Simulation summary

CaLaSiI₃ (P3̄m1) | r2SCAN | rigidity modulus 6 GPa | E 17 GPa
Ba₂AgTeO₆ (I4/m) | r2SCAN | rigidity modulus 39 GPa | E 105 GPa
ordered AgGa₀.₅Al₀.₅ (C2/c) | r2SCAN | rigidity modulus 36.7 GPa | E 97.2 GPa | Poisson's ratio 0.32 | theoretical density 7.79 g/cm3 | incompressibility K 91.5 GPa | universal elastic anisotropy index 0.25
Mn₂Cu₃Ge (P6₃/mmc) | r2SCAN | rigidity modulus 67.2 GPa | E 170 GPa | Poisson's ratio 0.27 | theoretical density 7.71 g/cm3 | incompressibility K 122 GPa | universal elastic anisotropy index 0.05
ScMoO₄ (P1̄) | r2SCAN | rigidity modulus 78 GPa | E 205 GPa
VNiIr (Cm) | r2SCAN | rigidity modulus 115 GPa | E 303 GPa | Poisson's ratio 0.32 | theoretical density 13.3 g/cm3 | incompressibility K 273 GPa | universal elastic anisotropy index 0.84
Sc6SeO12 (R-3) | r2SCAN | rigidity modulus 86.8 GPa | E 225 GPa | Poisson's ratio 0.30 | theoretical density 4.32 g/cm3 | incompressibility K 184 GPa | universal elastic anisotropy index 0.42
Sc₂Ni₃Si₅ (Ibam) | r2SCAN | rigidity modulus 69.5 GPa | E 181 GPa | Poisson's ratio 0.30 | theoretical density 4.87 g/cm3 | incompressibility K 152 GPa | universal elastic anisotropy index 0.32
MgGeSb₂ (I4̄2d) | r2SCAN+rVV10 | rigidity modulus 20.4 GPa | E 53.5 GPa | Poisson's ratio 0.31 | theoretical density 4.55 g/cm3 | incompressibility K 46.2 GPa | universal elastic anisotropy index 0.72
Cu₃TeS₂ (Imm2) | r2SCAN | rigidity modulus 13 GPa | E 37 GPa
LiTmSiO₄ (Pnma) | r2SCAN | rigidity modulus 55.5 GPa | E 140 GPa | Poisson's ratio 0.26 | theoretical density 5.48 g/cm3 | incompressibility K 97.3 GPa | universal elastic anisotropy index 0.12
Mg2Ir5GeB2 (P4/mbm) | r2SCAN | rigidity modulus 114 GPa | E 296 GPa
LaMn₂SiN (Cmcm) | r2SCAN | rigidity modulus 73.5 GPa | E 176 GPa | Poisson's ratio 0.20 | theoretical density 6.02 g/cm3 | incompressibility K 96.1 GPa | universal elastic anisotropy index 0.14
ordered Ba₀.₅Sr₀.₂₅Ca₀.₂₅Te (P2/m) | r2SCAN+rVV10 | rigidity modulus 21.1 GPa | E 52.8 GPa | Poisson's ratio 0.25 | theoretical density 4.90 g/cm3 | incompressibility K 35.4 GPa | universal elastic anisotropy index 1.1
pseudobrookite Fe₂TiO₅ | r2SCAN+U+rVV10 | rigidity modulus 73 GPa | E 193 GPa
LiRh₂Ge (Fm3̄m) | r2SCAN | rigidity modulus 101 GPa | E 257 GPa | Poisson's ratio 0.27 | theoretical density 9.42 g/cm3 | incompressibility K 188 GPa | universal elastic anisotropy index 0.00
Y₆PN₂S₃ (C2/m) | r2SCAN | rigidity modulus 74.9 GPa | E 183 GPa | Poisson's ratio 0.22 | theoretical density 4.95 g/cm3 | incompressibility K 109 GPa | universal elastic anisotropy index 0.34
C₁₇H₁₇O₂N (P1̄) | r2SCAN+D4 | rigidity modulus 3 GPa | E 8 GPa
NiGa2SnO6 (R3) | r2SCAN+U | rigidity modulus 88.2 GPa | E 231 GPa | Poisson's ratio 0.31 | theoretical density 6.61 g/cm3 | incompressibility K 203 GPa | universal elastic anisotropy index 0.24
Al₂SiO₅ (C2/c) | r2SCAN | rigidity modulus 170 GPa | E 418 GPa [lab value: Al2SiO5 (sillimanite, Pnma): shear modulus 92.86 GPa (single crystal, isotropic average), Young's modulus 236 GPa (single crystal, isotropic average)]
Fe₇Al₁₂ (P1̄) | r2SCAN | rigidity modulus 73 GPa
TiPt₃Cu₂ (Cmmm) | r2SCAN | rigidity modulus 88.5 GPa | E 234 GPa | Poisson's ratio 0.32 | theoretical density 15.1 g/cm3 | incompressibility K 221 GPa | universal elastic anisotropy index 0.46
LuNiGe₂ (Cmcm) | r2SCAN | rigidity modulus 35.4 GPa | E 96.1 GPa | Poisson's ratio 0.36 | theoretical density 9.30 g/cm3 | incompressibility K 112 GPa | universal elastic anisotropy index 1.4
V8O15 (P-1) | r2SCAN+U | rigidity modulus 102 GPa | E 263 GPa | Poisson's ratio 0.29 | theoretical density 4.65 g/cm3 | incompressibility K 207 GPa | universal elastic anisotropy index 0.36
VSbSe₃ (Pnma) | r2SCAN+rVV10 | rigidity modulus 22.7 GPa | E 56.2 GPa | Poisson's ratio 0.24 | theoretical density 5.72 g/cm3 | incompressibility K 32.8 GPa | universal elastic anisotropy index 1.3
Sc₄Os₃Pb (Im3̄m) | PBEsol | rigidity modulus 66 GPa | E 173 GPa
RhPt₂Zn (P4/mmm) | r2SCAN | rigidity modulus 81.8 GPa | E 220 GPa | Poisson's ratio 0.34 | theoretical density 16.1 g/cm3 | incompressibility K 234 GPa | universal elastic anisotropy index 0.91
NiP₄ (C2/m) | r2SCAN | rigidity modulus 28.1 GPa | E 77.7 GPa | Poisson's ratio 0.38 | theoretical density 3.91 g/cm3 | incompressibility K 109 GPa | universal elastic anisotropy index 13
MgCrO₄ (C2/m) | r2SCAN | rigidity modulus 43 GPa | E 112 GPa
C₁₂H₁₂CdCl₂N₂O₂ (P1̄) | r2SCAN+rVV10 | rigidity modulus 12.9 GPa | E 32.7 GPa | Poisson's ratio 0.27 | theoretical density 2.24 g/cm3 | incompressibility K 21.4 GPa | universal elastic anisotropy index 2.6
ZrMnSi₂ (Pbam) | r2SCAN | rigidity modulus 107 GPa | E 255 GPa | Poisson's ratio 0.19 | theoretical density 5.65 g/cm3 | incompressibility K 135 GPa | universal elastic anisotropy index 0.06
InAlN2 (Cm) | r2SCAN+rVV10 | rigidity modulus 84 GPa | E 218 GPa